According to PBEsol + spin-orbit coupling, IrAuSn$_{2}$ (No. 164) has a resistivity temperature coefficient α at 300 K of 0.34 % per K, a 77 K resistivity of 3.1 micro-ohm cm, an electrical resistivity ρ at 300 K of a 8 nm wire oriented along the most favourable of the three axes of 20 micro-ohm cm, a current-weighted MFP at 300 K of 8.0 nm, a Drude scattering time τ at 300 K of 8.8 fs and an electronic heat conductivity λ$_{e}$ at 300 K by the Wiedemann–Franz–Lorenz law of 50 W/(m K). At the r²SCAN level, ScNi$_{2}$Si$_{2}$ (No. 139) shows a resistivity temperature coefficient α at 300 K of 0.39 % per K, a 77 K resistivity of 2.0 micro-ohm cm, an electrical resistivity ρ at 300 K of a 8 nm wire oriented along the most favourable of the three axes of 18 micro-ohm cm, a current-weighted MFP at 300 K of 6.6 nm, a Drude scattering time τ at 300 K of 12 fs and an electronic heat conductivity λ$_{e}$ at 300 K by the Wiedemann–Franz–Lorenz law of 46 W/(m K).